| formula | symmetry | method | remark | result |
|---|---|---|---|---|
| ScZrCoZn | P4mm | PBEsol | - | volume of the unit cell (4 atoms) 66.11 Å³; volume per atom 16.53 Å³ |
| Tl₁₅Na₄Te₂₀ | I4 | r2SCAN | - | cell volume 2648 Å³; number of formula units Z 2 |
| GaAlV₂O₆ | R3 | PBEsol | - | volume of the unit cell (hexagonal axes) 285.4 Å³; number of formula units Z 3 |
| tungsten dioxide | Pbca | PET-OMAD-S (machine-learned potential) | - | volume of the unit cell 263.0 Å³; number of formula units Z 8; volume per atom 10.96 Å³ |
| Zn2Si2P3Sb | C2 | optPBE-vdW | - | cell volume 345.7 Å³; number of atoms in the cell 16 |
| Mn₃Ti₂Ge | P6₃/mmc | r2SCAN | - | volume of the conventional unit cell 170.0 Å³; number of formula units Z 2; volume per atom 14.17 Å³ |
| SnInAu | C2/m | r2SCAN | - | unit cell volume (Z = 4) 287.3 Å³ |
| NiAs-type MoN | P63/mmc | optB88-vdW | - | volume of the conventional unit cell (4 atoms) 40.73 Å³ |
| hafnium titanate | I4̄m2 | MACE-MPA-0 (machine-learned potential) | - | unit-cell volume (12 atoms) 156.2 Å³ |
| Ga2AlSb3 | P63mc | HSE06 | - | conventional cell volume 348.8 Å³; number of formula units Z 2 |
| Bi₄SbS₇ | Cm | r2SCAN+rVV10 | - | volume of the conventional unit cell 609.6 Å³; number of atoms in the cell 24 |
| MnZnSi | P4/nmm | PBEsol | not the ground state | cell volume V (Z = 2) 79.64 Å³ |
| BaHf3O6 | R32 | PBEsol | - | unit-cell volume (hexagonal axes) 399.2 Å³; number of formula units Z 3; volume per atom 13.31 Å³ |
| Pt3Tl | Pm-3m | LDA | - | unit cell volume 64.41 Å³; number of formula units Z 1 |
| aragonite calcium carbonate | - | HSE06 | - | cell volume V (20 atoms) 228.2 Å³ |
| CdMgSe₂ | P3m1 | PBEsol | - | unit cell volume 111.2 Å³; number of formula units Z 1; volume per atom 27.80 Å³ |
| MoTiGe₂Si₂ | C2 | MACE-MPA-0 (machine-learned potential) | - | unit-cell volume 176.0 Å³; number of atoms in the cell 12; volume per atom 14.67 Å³ |
| TiCaN₂ | Pmmn | r2SCAN | - | volume of the unit cell (8 atoms) 107.3 Å³; volume per atom 13.42 Å³ |
| K2PdTe2 | Immm | r2SCAN+rVV10 | - | cell volume V 319.1 Å³; number of atoms in the cell 10 |
| Au2Ni3Sn2 | R-3m | MACE-MPA-0 (machine-learned potential) | - | conventional cell volume (hexagonal axes) 341.9 Å³; number of formula units Z 3 |
| TiNb5Ga2C2 | Amm2 | PBEsol | - | volume of the unit cell 288.9 Å³; number of atoms in the cell 20 |
| AuBa₂Sb | R3̄m | HSE06 | - | unit cell volume (hexagonal axes, 12 atoms) 425.2 Å³; volume per atom 35.44 Å³ |
| SnRu₂SrO₆ | Fm3̄m | PBEsol | - | unit cell volume 478.9 Å³; number of atoms in the cell 40; volume per atom 11.97 Å³ |
| Ir₂Co₅ | C2/m | PBEsol | - | unit cell volume 158.6 Å³; number of atoms in the cell 14; volume per atom 11.33 Å³ |
| W₂NbKSe₆ | P6̄2m | r2SCAN+rVV10 | - | unit cell volume 249.9 Å³; number of atoms in the cell 10; volume per atom 24.99 Å³ |
| Ag2MgGeS4 | I-42m | r2SCAN | - | volume of the unit cell 358.2 Å³; number of formula units Z 2 |
| MoSnCu₂Se₆ | R3 | PBE | - | cell volume V (hexagonal axes) 688.4 Å³; number of atoms in the cell 30 |
| titanium trisulfide | P2₁/m | r2SCAN+rVV10 | - | unit cell volume 148.6 Å³; number of formula units Z 2; volume per atom 18.58 Å³ |
| IrPtCa₂O₆ | C2/m | r2SCAN | - | unit cell volume (20 atoms) 227.2 Å³; volume per atom 11.36 Å³ |
| RbCO | I4/mmm | LDA | - | cell volume 203.3 Å³; number of atoms in the cell 12 |
| GeSb₂O₅ | C2/c | HSE06 | - | unit cell volume 488.3 Å³; number of formula units Z 4 |
| norsethite barium magnesium carbonate | R3̄c | HSE06+D3 | - | volume of the unit cell (hexagonal axes) 720.0 Å³; number of atoms in the cell 60 |